Computed values

1. LiLuNiSn in F-43m, +2% biaxial strain in the (001) plane, other dimensions held: DFT (LDA) softest optical mode frequency at q = 0 (negative if unstable) 140.2 cm-1
2. Zr4PdPt in P4/mmm: DFT-PBEsol softest optical mode frequency at q = 0 (negative if unstable) 79.26 cm-1
3. ScZnRhO4 in Imma, (100) in-plane biaxial strain of +1.5%: DFT-PBEsol softest optical mode frequency at q = 0 (negative if unstable) 102.2 cm-1
4. MnRh2Al3 in P4/mmm, same cell size and shape as MnCo2Al3: SOGGA softest optical mode frequency at q = 0 (negative if unstable) 150.9 cm-1